Calculated properties

With r2SCAN, we obtain for Al3Pt2Ca2 [No. 12] a stiffness matrix element C46 of 2.9 GPa.
With r2SCAN, we obtain for Sc8La7CaO24 [No. 6] a bulk modulus (K) of 163 GPa.
Calculations on C13H8AgF3N2O3S2 [No. 2] with r²SCAN+rVV10 yield a hole effective mass along a direction 12° from [110] of 20 m₀.
Calculations on Ga4PdCoSc2 [No. 38] with r2SCAN yield a stiffness matrix element C11 of 157 GPa, a stiffness matrix element C12 of 110 GPa, a stiffness matrix element C13 of 75.9 GPa, a stiffness matrix element C22 of 187 GPa, a stiffness matrix element C23 of 61.3 GPa and a stiffness matrix element C33 of 184 GPa.
Calculations on AgYTeS [No. 35] with WC (remark: doubtful: it includes the strain energy of another functional's geometry) yield a formation energy of -1.1 eV per atom.
With vdW-DF3-opt2, we obtain for Sn3S4Te2 [No. 156] a calculated E_gap of 0.0 eV.
Calculations on SnAu3 [No. 59] with PBEsol yield a frequency of the lowest Γ-point optical mode (negative values denote imaginary frequencies) of 34.09 cm-1.
With HSE06 with spin–orbit coupling, we obtain for holes in the valence band of ScYTeO6 [No. 163] (remark: The holes are so heavy that they may hop rather than move in bands, which the calculation assumes) a thermoelectric power at 900 K and a carrier density of 1e+18 cm⁻³ of 898 uV/K, a thermoelectric power at 900 K and a carrier density of 1e+19 cm⁻³ of 700 uV/K, a thermoelectric power at 900 K and a carrier density of 1e+20 cm⁻³ of 501 uV/K and a thermoelectric power at 900 K and a carrier density of 1e+21 cm⁻³ of 302 uV/K.
With HSE06, we obtain for AuNaF2 [No. 194] (at the lattice parameters of NaAgF2) a calculated E_gap of 1.6 eV.
With r²SCAN+rVV10, we obtain for Sn2AgLaSe4 [No. 10] an energy above hull (E_hull) of 121 meV/atom, an E_coh of 4.04 eV per atom, a mass density of 6.22 g cm⁻³ and a formation energy E_f calculated with spin–orbit coupling (SOC) of -0.891 eV per atom.
Calculations on Hf2B3 [No. 63] with the Boltzmann equation for a metal (on r²SCAN's electron-phonon coupling, with PBEsol's spin-orbit correction) yield an electron MFP at room temperature (r²SCAN, incl. SOC correction if any) of 12.7 nm, a resistivity due to electron-phonon scattering at room temperature of 14.96 uOhm cm, a r2SCAN square-wire resistivity ρ (w = 8 nm, T = 300 K, any SOC correction included) of 20.9 uOhm cm, a Drude relaxation time at room temperature (r2SCAN, with any spin-orbit correction) of 18.4 fs, a resistivity anisotropy ρ_max/ρ_min (r2SCAN, with any spin-orbit correction) of 1.65 and a lowest principal value of ρe-ph at room temperature from r2SCAN with any correction for spin-orbit interaction of 11.19 uOhm cm.
Calculations on Zn5Ba2Ge [No. 63] with r2SCAN yield a number of 4p electrons per germanium atom in filled states of 4.1 and an EF-referenced center of mass of the occupied Ge 4p partial DOS of -1.65 eV.
With r²SCAN+rVV10, we obtain for a film of VN(100) [Fm-3m] on AlAs(100) [F-43m] a shortest nearest-neighbor distance across the interface of 1.89 Å and an interface dipole of -1.10 eV.
Calculations on Sm3CeK4S8 [No. 166] with r²SCAN+rVV10 shifted to the HSE06 gap yield a long-wavelength index of refraction of 2.01, a high-frequency dielectric constant ε∞ of 4.05, an index of refraction n for 589 nm light of 2.07, a birefringence in the long-wavelength limit of 0.094, a birefringence value (Δn) at λ = 589 nm of 0.108 and an Abbe value of 25.
With optB88-vdW, we obtain for Nb3HfC2N2 [No. 8] a near-Fermi-level density of states (DOS, window half-width ≈ 0.2 eV) of 0.380 states/eV per atom.
Calculations on Ga4SrO7 [No. 31] with r2SCAN yield a vibrational free energy F_vib at T = 50 K of 67 meV/atom, a vibrational free energy F_vib at T = 100 K of 64 meV/atom, a vibrational free energy F_vib at T = 200 K of 53 meV/atom, a vibrational free energy F_vib at T = 298 K of 34 meV/atom, a vibrational free energy F_vib at T = 600 K of -60 meV/atom and a vibrational free energy F_vib at T = 1000 K of -239 meV/atom.
With r²SCAN+rVV10 shifted to the HSE06 gap, we obtain for Hg3ZrS2Cl6 [P21/c] a n(589 nm) nearly ⊥ bc of 2.14, a refractive index at 589 nm at 9° to the c axis of 2.26 and a nb(589 nm) of 2.28.
Calculations on holes in the valence band of PdTmAs [No. 62] with HSE06 yield a thermoelectric power at room temperature and a carrier density of 1e+18 cm⁻³ of 9 uV/K, a thermoelectric power at room temperature and a carrier density of 1e+19 cm⁻³ of 76 uV/K and a thermoelectric power at room temperature and a carrier density of 1e+20 cm⁻³ of 34 uV/K.
With r2SCAN, we obtain for the (101) Nb5Te4 surface [No. 87] (d_slab = 10.3 Å) a nearest-neighbor distance averaged over all atoms of 2.753 Å, a distance between the top and bottom atomic planes of the slab of 9.772 Å and a minimum atomic pair distance r_min of 2.539 Å.
Calculations on Ga2In4Sb3As3 [No. 115] with PET-MAD-S 1.6 (machine-learned potential) yield a cell volume per atom of 30 Å³/atom.
Calculations on tetragonal perovskite RuSrO3 [No. 140] ((100)-plane biaxial strain: -1.2%) with PBEsol (remark: doubtful) yield a strain-induced change in total energy of 3.494 meV/atom and an average in-plane normal stress (+ tensile, − compressive) of -3.577 GPa.
Calculations on Ru5MoV2 [No. 42] with r2SCAN (remark: metallic, and in good metals electrons carry most of the heat) yield a bulk/shear modulus ratio of 3.23, a longitudinal elastic wave velocity (vl) of 6.09 km s⁻¹, a vt of 2.85 km s⁻¹, a vm of 3.21 km s⁻¹, a T_Debye of 398 K and a minimal lattice thermal conductivity (k_min) of 1.1 W/m·K.
With HSE06 with spin–orbit coupling, we obtain for delafossite AgInO2 [R-3m] a thermoelectric power of the undoped crystal at 900 K of -483 uV/K.
With r2SCAN, we obtain for layered perovskite MoSr2O4 a cell volume per atom of 14 Å³/atom.